## Ca₂BiGaO₆ (space group P2₁/c, monoclinic), electrons as charge carriers
HSE06+SOC results
Seebeck coefficient at 300 K (doping 1e+18 per cm³): -409 μV/K
Seebeck coefficient at 300 K (doping 1e+19 per cm³): -218 μV/K
Seebeck coefficient at 300 K (doping 1e+20 per cm³): -73 μV/K

## bismuth platinate pyrochlore, hole transport
HSE06+SOC results
Seebeck coefficient at 300 K (doping 1e+18 per cm³): 522 μV/K
Seebeck coefficient at 300 K (doping 1e+19 per cm³): 326 μV/K
Seebeck coefficient at 300 K (doping 1e+20 per cm³): 148 μV/K
Seebeck coefficient at 300 K (doping 1e+21 per cm³): 42 μV/K